Simulation summary

Q: What does r²SCAN give for Ta2NbMo [P4/mmm]?
A: The real dielectric function ε_1(633 nm) is -2.8 and the ε″(633 nm) is 17.